DFT results

Formula; Space group; System; expt.; Theory; Remark; Result
MgCo2In; Fm-3m, cubic; -; -; PBEsol+DMFT; -; "largest lasting moment of a d shell in the paramagnet 0.289 μB; largest instantaneous moment of a d shell 1.388 μB; mass enhancement of the quasiparticles 1.716"
chalcopyrite silver gallium telluride; -; +0.5% [110] uniaxial strain; unstrained AgGaTe2 (chalcopyrite, I-42d): band gap = 1.32 eV (298 K, direct); HSE06; -; calculated band gap 1.18 eV
Mg6SnSiNF; F-43m, cubic; -; -; r2SCAN; -; volume 16.4 Å³/atom
FeTa2S6; P-31m, trigonal; -; -; r2SCAN; -; "shear modulus 19 GPa; Young's modulus 47 GPa"
NH4PH2S2; Cmme; -; -; r2SCAN+rVV10; -; mean electron mass 0.52 m_e
AmO2F2; R-3m, rhombohedral; -; density = 6.6 g/cm³ (X-ray diffraction); r2SCAN+rVV10; -; "energy above hull 90 meV/atom; cohesive energy 4.77 eV/atom; density 7.01 g/cm³; formation energy with spin-orbit coupling -2.843 eV/atom"
cubic FeRh(111)/InSe(0001) (P63/mmc); -; -; -; r2SCAN+rVV10; this method failed a lab check: work of separation; work of separation 1.14 J/m²
Al2CS; I-42d; interstitial H; -; DD-RSH-CAM; -; "transition level above valence band (+1/-1) 2.31 eV; transition level below conduction band (+1/-1) 0.60 eV"
Y4TeSe3; P63/mmc; -; -; r2SCAN+rVV10; -; bulk modulus 81 GPa
FeP3; P-1; holes; -; r2SCAN + SOC; The undoped crystal's own electrons and holes change the coefficient by 10 μV/K or more up to 10¹⁸ per cm³ at 600 K and up to 10¹⁹ at 900 K, and the second set's often at heavier doping and lower temperature too. Those values, of which some even have their sign reversed, hang on the gap, and on giving electrons and holes the same relaxation time. r2SCAN usually makes a gap too narrow; "highest power factor over relaxation time (300 K) 7.8 ×10¹⁰ W/(m K² s); highest power factor over relaxation time (600 K) 15 ×10¹⁰ W/(m K² s); highest power factor over relaxation time (900 K) 20 ×10¹⁰ W/(m K² s)"
La3Si; Cmcm; -; -; r2SCAN; -; "elastic constant (C44) 15.5 GPa; elastic constant (C55) 28.9 GPa; elastic constant (C66) 17.8 GPa"
RbNaLi2S2; P4mm; -; -; PET-OMat-S (machine-learned potential); without LO-TO splitting; top optical phonon 425 cm-1